Calculated properties

hybrid DFT (HSE06) run on Sb2O3 (antimony trioxide) (space group Pccn), copper interstitial finished: double donor level (+2/+1) above Ev = 0.72 eV, double donor level (+2/+1) below Ec = 2.47 eV, transition level (+1/−1) above Ev = 2.74 eV, transition level (+1/−1) below Ec = 0.45 eV
hybrid DFT (HSE06) run on wurtzite aluminum nitride (space group P63mc), sulfur substituting for nitrogen neighboring a nitrogen vacancy finished: triple donor level (+3/+2) above Ev = 0.43 eV, triple donor level (+3/+2) below Ec = 5.17 eV, double donor level (+2/+1) above Ev = 3.40 eV, double donor level (+2/+1) below Ec = 2.20 eV, donor level (+1/0) above Ev = 4.05 eV, donor level (+1/0) below Ec = 1.55 eV
r2SCAN+rVV10 with HSE06 band edges run on ordered AgInTe0.5Se1.5 (space group C2), tin substituting for indium finished: donor level (+1/0) above Ev = 0.92 eV, donor level (+1/0) below Ec = 0.01 eV
DFT (r2SCAN) run on zircon-type ZrSiO4, nitrogen substituting for oxygen (remark: the host may rearrange around N_O(+4)) finished: transition level (+4/+2) above Ev = 0.14 eV
r2SCAN with HSE06 band edges run on ordered Na0.5Li0.5BNH5 (space group P-1), sulfur substituting for nitrogen, site 2i at 0.11 0.76 0.14 finished: transition level (+1/−1) above Ev = 3.81 eV, transition level (+1/−1) below Ec = 1.75 eV
r2SCAN with HSE06 band edges run on Ba6Nb4O18Sn (space group R-3m), oxygen vacancy, site 18h at 0.16 0.84 0.53 (remark: further charges may be stable) finished: double donor level (+2/+1) above Ev = 3.55 eV, donor level (+1/0) above Ev = 4.03 eV
r2SCAN with HSE06 band edges run on CdCu2S2Se2Si (space group C2), samarium substituting for cadmium (remark: 4f levels left out) finished: donor level (+1/0) above Ev = 1.84 eV, donor level (+1/0) below Ec = 0.02 eV
PBE0 run on wurtzite zinc oxide, sulfur substituting for oxygen neighboring tin substituting for zinc finished: transition level (+2/0) above Ev = 2.89 eV
r2SCAN with HSE06 band edges run on FeP4Si4 (space group P1), hydrogen interstitial finished: transition level (+1/−1) above Ev = 1.57 eV, transition level (+1/−1) below Ec = 0.30 eV
hybrid DFT (HSE06) run on monoclinic zirconia (space group P21/c), calcium substituting for zirconium neighboring yttrium substituting for zirconium (remark: the host may rearrange around Ca_Zr–Y_Zr(-1)) finished: transition level (−1/−3) above Ev = 1.62 eV, transition level (−1/−3) below Ec = 3.59 eV
hybrid DFT (HSE06) run on InGa3O6 (space group Cm), Cl on O's site, site 2a at 0.31 0 0.41 (remark: The perfect crystal gains by a distortion that a defect or a carrier set off in another calculation, so it is probably unstable at 0 K, and these numbers are for the undistorted form) finished: donor level (+1/0) above Ev = 3.33 eV, donor level (+1/0) below Ec = 0.02 eV
r2SCAN+rVV10 with HSE06 band edges run on orthorhombic BiSbSe3 (space group Pnma), bismuth vacancy (remark: further charges may be stable) finished: transition level (+1/−3) above Ev = 0.67 eV, transition level (+1/−3) below Ec = 0.67 eV
DD-RSH-CAM run on Al7N8Y (space group Cm), aluminum-on-nitrogen antisite defect, site 2a at 0.7 0 0.01 finished: acceptor level (0/−1) above Ev = 3.58 eV, acceptor level (0/−1) below Ec = 1.65 eV, double acceptor level (−1/−2) above Ev = 4.06 eV, double acceptor level (−1/−2) below Ec = 1.17 eV
hybrid DFT (HSE06) run on paratellurite (tellurium dioxide), tellurium vacancy (remark: further charges may be stable) finished: transition level (+2/−1) above Ev = 1.34 eV, transition level (+2/−1) below Ec = 2.82 eV, double acceptor level (−1/−2) above Ev = 1.52 eV, double acceptor level (−1/−2) below Ec = 2.64 eV, transition level (−2/−4) above Ev = 1.66 eV, transition level (−2/−4) below Ec = 2.50 eV
DD-RSH-CAM run on BeSe4Zn3 (space group P-43m), lithium substituting for beryllium (remark: further charges may be stable) finished: donor level (+1/0) above Ev = 0.12 eV, donor level (+1/0) below Ec = 3.48 eV, acceptor level (0/−1) above Ev = 0.19 eV, acceptor level (0/−1) below Ec = 3.41 eV
r2SCAN with HSE06 band edges run on nowackiite (As4Cu6S12Zn3), zinc-on-arsenic antisite defect, site 9b at 0.16 0.12 1.0 finished: acceptor level (0/−1) above Ev = 0.07 eV, acceptor level (0/−1) below Ec = 1.57 eV
DFT (r2SCAN) run on o-hafnium oxide (space group Pca21), hafnium vacancy neighboring a hydrogen interstitial finished: transition level (−1/−3) above Ev = 0.82 eV
hybrid DFT (HSE06) run on GeMgSr (space group Pnma), lanthanum substituting for strontium (remark: further charges may be stable) finished: donor level (+1/0) above Ev = 0.39 eV, donor level (+1/0) below Ec = 0.00 eV
hybrid DFT (HSE06) run on cubic boron arsenide (space group F-43m), arsenic-on-boron antisite defect neighboring an arsenic-on-boron antisite defect (remark: at or just beyond a band edge in HSE06) finished: acceptor level (0/−1) above Ev = 1.91 eV, acceptor level (0/−1) below Ec = -0.08 eV
r2SCAN with HSE06 band edges run on Mg2GeSe4 (space group Pnma), Mn on Mg's site, site 4a at 0 0 0 finished: double donor level (+2/+1) above Ev = 0.15 eV, double donor level (+2/+1) below Ec = 2.28 eV, donor level (+1/0) above Ev = 0.67 eV, donor level (+1/0) below Ec = 1.75 eV
r2SCAN+rVV10 with HSE06 band edges run on Ga2Se2Te (space group I41md), gallium vacancy finished: donor level (+1/0) above Ev = 0.59 eV, donor level (+1/0) below Ec = 1.94 eV, acceptor level (0/−1) above Ev = 0.67 eV, acceptor level (0/−1) below Ec = 1.86 eV, double acceptor level (−1/−2) above Ev = 1.79 eV, double acceptor level (−1/−2) below Ec = 0.73 eV
r2SCAN+rVV10 with HSE06 band edges run on Hg3Se2Cl2 (space group I213), interstitial Hg (remark: further charges may be stable) finished: transition level (+2/0) above Ev = 2.06 eV, transition level (+2/0) below Ec = 0.83 eV
DD-RSH-CAM run on Ge4Lu6O17 (space group P2/c), oxygen vacancy, site 2e at 0 0.53 0.25 (remark: further charges may be stable) finished: transition level (+2/0) above Ev = 3.59 eV, transition level (+2/0) below Ec = 3.57 eV
hybrid DFT (HSE06) run on Bi3InSe8Sn2 (space group C2/m), fluorine substituting for selenium, site 4i at 0.12 0 0.46 finished: donor level (+1/0) above Ev = 0.65 eV, donor level (+1/0) below Ec = 0.00 eV